GaN, (0001)-plane biaxial strain: +0.75%
functional: DFT (PBEsol)
remark: doubtful
mean in-plane stress, positive in tension: 2.850 GPa